DFT results

When P21/m Ir4Si5(001) on Pn-3m SiC2N4(111) is calculated with r²SCAN+rVV10 with HSE06 band edges (remark: this method failed a lab check: a barrier's change between two metals on one substrate), the electron barrier height is 1.94 eV and the hole barrier height is 3.62 eV.
We ran DFT (r2SCAN) on SrCo2Al9(10-10) (P6/mmm, hexagonal) (terminated by a half layer of SrAl over 2 Al) and found that its surface formation energy is 1.47 J/m2.
When Te-site I (I_{Te}) in BaCaTe4 (P4/nbm, tetragonal) is calculated with r²SCAN+rVV10 with HSE06 band edges, the free-to-bound emission linewidth at room temperature (electron capture in charge state 0) is 0.27 eV.
We ran r²SCAN+rVV10 on P4/mmm FeNi(100) on Pm-3m RbCaF3(110) (remark: this method failed a lab check: work of separation) and found that its interface separation energy is 0.943 J/m2.
We ran hybrid DFT (HSE06) on YCd2AsO6 (R3, rhombohedral) and found that its lowest zone-center optical phonon frequency (negative if imaginary) is 83.32 cm⁻¹.
We ran DFT (r2SCAN) on YbPtZn (Pnma, orthorhombic) and found that its bare intraband plasma frequency ħω_p is 3.44 eV, its lowest principal unscreened plasma frequency is 3.04 eV, its first (lowest) plasmon energy is 13.82 eV, its −ε′/ε″ (633 nm) is 0.37, its absorptance averaged over the solar spectrum in the opaque limit is 38 % and its VLT (10 nm film) is 28 %.
We ran DFT (r2SCAN) on Y4CuAl12 (Im-3m, cubic) and found that its Y 4d electron count per atom (filled states) is 2.6, its yttrium 4d band centre (filled states only, Fermi level at zero) is -2.56 eV, its Cu 3d electron count per atom (filled states) is 9.7, its copper 3d band centre (filled states only, Fermi level at zero) is -4.33 eV, its Al 3p electron count per atom (filled states) is 2.1 and its aluminum 3p band centre (filled states only, Fermi level at zero) is -3.45 eV.
When ScCuAgIn (F-43m, cubic) is calculated with DFT (r2SCAN), the K0 is 101 GPa.
We ran hybrid DFT (HSE06) on Zn-site Cu (Cu_{Zn}) in MnZnGa2 (P4/mmm, tetragonal) (on 1 of 8 sublattice sites) and found that its substitutional energy is -0.14 eV.
We ran DFT (r2SCAN) on La3AuSi3 (C2/m) and found that its density is 6.64 g/cm3, its energy above the convex hull of competing phases is -14 meV/atom, its cohesive energy is 5.05 eV/atom and its DOS at the Fermi level is 0.50 per eV per atom.
When LaSi3 (P63/mmc) is calculated with DFT (r2SCAN), the average Bader volume of La is 21.5 Å^3 and the average Bader volume of Si is 19.3 Å^3.
When La3GaO6 (Cmc2_1, orthorhombic) (temperature: 300) is calculated with hybrid DFT (HSE06), the lattice thermal conductivity (LTC) along the highest-LTC direction, HSE06-BTE, 300 K is 3.55 W m⁻¹ K⁻¹, the Tr(κL)/3 of the isotope-pure crystal at room temperature from the phonon Boltzmann equation with HSE06 is 2.73 W m⁻¹ K⁻¹, the relative contribution of four-phonon processes to the scattering of heat-carrying modes at room temperature, from the Boltzmann transport equation with HSE06 is 7.6 %, the cutoff MFP giving half of the total lattice thermal conductivity at room temperature by the BTE with the HSE06 hybrid functional is 36.5 nm, the BTE-calculated a-axis lattice thermal conductivity κL at room temperature at the HSE06 level is 2.59 W m⁻¹ K⁻¹ and the lattice contribution to the thermal conductivity along b at room temperature (Boltzmann transport, HSE06 hybrid functional) is 2.04 W m⁻¹ K⁻¹.
We ran DFT (r2SCAN) on Sr2Rh2Sb (C2/c, monoclinic) and found that its average partial charge on strontium by Bader partitioning is 1.31 e, its average partial charge on rhodium by Bader partitioning is -1.10 e and its average partial charge on antimony by Bader partitioning is -0.43 e.
When KSnPS4 (P2_1/c, monoclinic) is calculated with DFT (r2SCAN), the elastic modulus c44 is 12.7 GPa, the elastic modulus c55 is 11.9 GPa, the elastic modulus c66 is 8.2 GPa, the elastic modulus c15 is 0.2 GPa, the elastic modulus c25 is 3.7 GPa and the elastic modulus c35 is 4.1 GPa.
We ran DFT (PBEsol) on full-Heusler TaFe2Al (+1.6% biaxial strain parallel to (110)) and found that its total energy per atom referenced to zero strain is 9.092 meV/atom and its mean in-plane stress (negative in compression) is 7.207 GPa.
We ran r²SCAN+rVV10 on ScTiN2 (P4/nmm, tetragonal) and found that its net magnetic moment μ is 0.00 Bohr magnetons per atom.